{"compound": "Ag₂MnSnSe₄", "space_group": "Pmn2₁", "method": "r2SCAN+rVV10", "shear modulus G [GPa]": 11.5, "Young's modulus [GPa]": 31.9, "Poisson's ratio": 0.39, "crystallographic density D_x [g cm⁻³]": 5.52, "bulk modulus of elasticity [GPa]": 49.5, "A_U": 0.48}
{"compound": "Mg₄Pt₂Ga₃", "space_group": "C2/m", "method": "r²SCAN", "shear modulus G [GPa]": 42.2, "Young's modulus [GPa]": 108, "Poisson's ratio": 0.28, "crystallographic density D_x [g cm⁻³]": 7.23, "bulk modulus of elasticity [GPa]": 78.6, "A_U": 0.80}
{"compound": "BaLaNi₄Si₂", "space_group": "P6̄m2", "method": "r²SCAN", "shear modulus G [GPa]": 34.2, "Young's modulus [GPa]": 91.3, "Poisson's ratio": 0.34, "crystallographic density D_x [g cm⁻³]": 6.33, "bulk modulus of elasticity [GPa]": 90.9, "A_U": 2.8}
{"compound": "K3Ir2O6F3", "space_group": "R-3c", "method": "r²SCAN", "shear modulus G [GPa]": 16, "Young's modulus [GPa]": 42}